PBEsol predicts that ZnSiO$_{3}$ (zinc metasilicate) (space group R32) (under biaxial strain of -0.5% in the (0001) plane) has a lowest zone-centre optic mode frequency (negative when imaginary) of 91.06 1/cm, an average high-frequency dielectric constant of 3.883, a n$_{∞}$ (orientational average) of 1.970 and a double refraction (n$_{e}$ − n$_{o}$) of -0.046. As measured, unstrained ZnSiO3 (amorphous) has a refractive index of 1.65 (at 589 nm). r2SCAN gives MgLi2SiSSe3 (space group Cm) a lowest zone-centre optic mode frequency (negative when imaginary) of 83.50 1/cm, an average high-frequency dielectric constant of 4.394 and a n$_{∞}$ (orientational average) of 2.096.